Computed values

| Formula | Symmetry | Case | Functional | Remark | Result |
|---|---|---|---|---|---|
| BaGeSb | P-6m2 | at the lattice parameters of BaGeAs | r2SCAN-L | doubtful | average electron speed at the Fermi level 6.570 10⁵ m/s |
| GaAs | P42/mnm | p-type conduction | HSE06+SOC | - | maximum PF/τ at room temperature with a Seebeck coefficient of at least 100 μV/K in magnitude 4.3 ×10¹⁰ W/(m K² s); maximum PF/τ at 600 K with a Seebeck coefficient of at least 100 μV/K in magnitude 14 ×10¹⁰ W/(m K² s); maximum PF/τ at 900 K with a Seebeck coefficient of at least 100 μV/K in magnitude 37 ×10¹⁰ W/(m K² s) |